Computed values

With r2SCAN meta-GGA, we obtain for Zr4Ru2In5 (P2/m) an elastic constant C46 of 2.0 GPa.